tetragonal CaFS2Sn in P4/nmm, #129; r²SCAN+rVV10; ε″ (interband, 3 eV): 2.0; ε″ (interband, 5 eV): 4.8
tetragonal CuPdTi in I4mm, #107; r2SCAN; ε″ (interband, 0.5 eV): 3.9; ε″ (interband, 0.75 eV): 22; ε″ (interband, 1 eV): 20; ε″ (interband, 1.25 eV): 20; ε″ (interband, 1.5 eV): 28; ε″ (interband, 2 eV): 17
Mg2AgN in Cmcm; r2SCAN; ε″ (interband, 3 eV): 5.1; ε″ (interband, 5 eV): 3.8
orthorhombic Ag5Ca2Ga5 in Pmmm, #47; r2SCAN; ε″ (interband, 0.5 eV): 80; ε″ (interband, 0.75 eV): 49; ε″ (interband, 1 eV): 26; ε″ (interband, 1.25 eV): 22; ε″ (interband, 1.5 eV): 21; ε″ (interband, 2 eV): 13
LuPu2O4 in Fd-3m; r²SCAN+U; ε″ (interband, 3 eV): 1.8; ε″ (interband, 5 eV): 1.7
Sr2Ag2Au in C2/m; r2SCAN; ε″ (interband, 0.5 eV): 61; ε″ (interband, 0.75 eV): 39; ε″ (interband, 1 eV): 28; ε″ (interband, 1.25 eV): 20; ε″ (interband, 1.5 eV): 14; ε″ (interband, 2 eV): 11
rhombohedral AgPd2Sc4Zn in R-3m, #166; r2SCAN; ε″ (interband, 0.5 eV): 71; ε″ (interband, 0.75 eV): 18; ε″ (interband, 1 eV): 9.1; ε″ (interband, 1.25 eV): 5.7; ε″ (interband, 1.5 eV): 6.9; ε″ (interband, 2 eV): 5.1
tetragonal AlCu4Y5 in P4/mmm, #123; r2SCAN; ε″ (interband, 0.5 eV): 85; ε″ (interband, 0.75 eV): 49; ε″ (interband, 1 eV): 25; ε″ (interband, 1.25 eV): 17; ε″ (interband, 1.5 eV): 12; ε″ (interband, 2 eV): 13
orthorhombic C2La2Mo in Pnma, #62; r2SCAN; ε″ (interband, 0.5 eV): 34; ε″ (interband, 0.75 eV): 22; ε″ (interband, 1 eV): 20; ε″ (interband, 1.25 eV): 20; ε″ (interband, 1.5 eV): 20; ε″ (interband, 2 eV): 12
Nb6Mn5Ru in Immm; r2SCAN; ε″ (interband, 3 eV): 29; ε″ (interband, 5 eV): 19
tetragonal P2Pd2Rh5Sc3 in I4/mmm, #139; r2SCAN; ε″ (interband, 3 eV): 19; ε″ (interband, 5 eV): 7.5
tetragonal Cr3IrV4 in P4/mmm, #123; r2SCAN; ε″ (interband, 0.5 eV): 63; ε″ (interband, 0.75 eV): 38; ε″ (interband, 1 eV): 32; ε″ (interband, 1.25 eV): 25; ε″ (interband, 1.5 eV): 28; ε″ (interband, 2 eV): 32